Computed values

Task: estimate the r²SCAN result for BRu (No. 187).
Answer: temperature coefficient of resistivity at 300 K 0.44 % per K, ρ(77 K) 0.42 uOhm cm, ρ_wire (8 nm, 300 K, best of three axes) 11 uOhm cm, current-weighted MFP at 300 K 17 nm, Drude relaxation time at 300 K 21 fs and Wiedemann–Franz estimate of κ_e at T = 300 K 110 W/(m·K)

Q: What does r²SCAN give for η2-AlCu?
A: The temperature coefficient of resistivity at 300 K is 0.39 % per K, the ρ(77 K) is 0.56 uOhm cm, the ρ_wire (8 nm, 300 K, best of three axes) is 17 uOhm cm, the current-weighted MFP at 300 K is 27 nm, the Drude relaxation time at 300 K is 22 fs and the Wiedemann–Franz estimate of κ_e at T = 300 K is 150 W/(m·K).

Q: What does r²SCAN give for MgNb3Ru4 (No. 139)?
A: The temperature coefficient of resistivity at 300 K is 0.36 % per K, the ρ(77 K) is 7.8 uOhm cm, the ρ_wire (8 nm, 300 K, best of three axes) is 60 uOhm cm, the current-weighted MFP at 300 K is 7.8 nm, the Drude relaxation time at 300 K is 8.5 fs and the Wiedemann–Franz estimate of κ_e at T = 300 K is 15 W/(m·K).

Task: estimate the r²SCAN result for CoGa8Y2 (No. 123).
Answer: temperature coefficient of resistivity at 300 K 0.35 % per K, ρ(77 K) 3.9 uOhm cm, ρ_wire (8 nm, 300 K, best of three axes) 27 uOhm cm, current-weighted MFP at 300 K 6.9 nm, Drude relaxation time at 300 K 8.8 fs and Wiedemann–Franz estimate of κ_e at T = 300 K 34 W/(m·K)

Task: estimate the PBEsol with spin–orbit coupling result for La2RhIrB2N2 (P-4m2).
Answer: temperature coefficient of resistivity at 300 K 0.43 % per K, ρ(77 K) 2.5 uOhm cm, ρ_wire (8 nm, 300 K, best of three axes) 53 uOhm cm, current-weighted MFP at 300 K 12 nm, Drude relaxation time at 300 K 18 fs and Wiedemann–Franz estimate of κ_e at T = 300 K 32 W/(m·K)

Task: estimate the r²SCAN result for N2Nb3 (No. 167).
Answer: temperature coefficient of resistivity at 300 K 0.42 % per K, ρ(77 K) 4.7 uOhm cm, ρ_wire (8 nm, 300 K, best of three axes) 56 uOhm cm, current-weighted MFP at 300 K 3.0 nm, Drude relaxation time at 300 K 6.9 fs and Wiedemann–Franz estimate of κ_e at T = 300 K 16 W/(m·K)

Task: estimate the r²SCAN result for C3Ta4 (No. 160).
Answer: temperature coefficient of resistivity at 300 K 0.43 % per K, ρ(77 K) 8.4 uOhm cm, ρ_wire (8 nm, 300 K, best of three axes) 100 uOhm cm, current-weighted MFP at 300 K 8.0 nm, Drude relaxation time at 300 K 19 fs and Wiedemann–Franz estimate of κ_e at T = 300 K 11 W/(m·K)

Task: estimate the r²SCAN result for N6Nb5 (No. 193).
Answer: temperature coefficient of resistivity at 300 K 0.42 % per K, ρ(77 K) 17 uOhm cm, ρ_wire (8 nm, 300 K, best of three axes) 150 uOhm cm, current-weighted MFP at 300 K 1.4 nm, Drude relaxation time at 300 K 4.0 fs and Wiedemann–Franz estimate of κ_e at T = 300 K 4.7 W/(m·K)

Q: What does r²SCAN give for InLi2Pt (No. 216)?
A: The temperature coefficient of resistivity at 300 K is 0.36 % per K, the ρ(77 K) is 1.7 uOhm cm, the ρ_wire (8 nm, 300 K, best of three axes) is 23 uOhm cm, the current-weighted MFP at 300 K is 11 nm, the Drude relaxation time at 300 K is 10 fs and the Wiedemann–Franz estimate of κ_e at T = 300 K is 82 W/(m·K).

Task: estimate the r²SCAN result for B2Rh2Sr (No. 70).
Answer: temperature coefficient of resistivity at 300 K 0.43 % per K, ρ(77 K) 3.9 uOhm cm, ρ_wire (8 nm, 300 K, best of three axes) 50 uOhm cm, current-weighted MFP at 300 K 12 nm, Drude relaxation time at 300 K 24 fs and Wiedemann–Franz estimate of κ_e at T = 300 K 20 W/(m·K)

Task: estimate the r²SCAN result for Cu2ZnZr (No. 225).
Answer: temperature coefficient of resistivity at 300 K 0.35 % per K, ρ(77 K) 3.9 uOhm cm, ρ_wire (8 nm, 300 K, best of three axes) 34 uOhm cm, current-weighted MFP at 300 K 7.8 nm, Drude relaxation time at 300 K 12 fs and Wiedemann–Franz estimate of κ_e at T = 300 K 36 W/(m·K)

Task: estimate the r²SCAN result for InMgRh4Sc2 (No. 123).
Answer: temperature coefficient of resistivity at 300 K 0.37 % per K, ρ(77 K) 1.1 uOhm cm, ρ_wire (8 nm, 300 K, best of three axes) 23 uOhm cm, current-weighted MFP at 300 K 24 nm, Drude relaxation time at 300 K 34 fs and Wiedemann–Franz estimate of κ_e at T = 300 K 95 W/(m·K)

Task: estimate the r²SCAN result for Al4Ge2IrY2 (No. 139).
Answer: temperature coefficient of resistivity at 300 K 0.37 % per K, ρ(77 K) 4.0 uOhm cm, ρ_wire (8 nm, 300 K, best of three axes) 39 uOhm cm, current-weighted MFP at 300 K 11 nm, Drude relaxation time at 300 K 17 fs and Wiedemann–Franz estimate of κ_e at T = 300 K 27 W/(m·K)

Task: estimate the r²SCAN result for KAu5 (P6/mmm).
Answer: temperature coefficient of resistivity at 300 K 0.34 % per K, ρ(77 K) 2.5 uOhm cm, ρ_wire (8 nm, 300 K, best of three axes) 18 uOhm cm, current-weighted MFP at 300 K 16 nm, Drude relaxation time at 300 K 14 fs and Wiedemann–Franz estimate of κ_e at T = 300 K 66 W/(m·K)